First-principles data

DFT-r2SCAN predicts that CuCo4Se8 [F-43m, cubic] has a conventional cell volume of 964.1 Å³ and a number of formula units Z of 4. DFT-PBEsol predicts that CoCuSi4 [R-3m, rhombohedral] has a conventional cell volume (hexagonal axes, Z = 3) of 242.0 Å³ and a volume per atom of 13.45 Å³.